Calculations on tetragonal Er2Mg2Ru (I4/mmm, no. 139) with r2SCAN yield a highest mode slope of 9.5 cm-1/GPa, a highest mode Gruneisen parameter of 2.22, a least Gruneisen parameter of modes from 50 cm-1 of 0.7 and a bulk modulus of 55 GPa. Calculations on monoclinic La3Te2S (C2/m, no. 12) with BEEF-vdW yield a volume of 32 Å³/atom.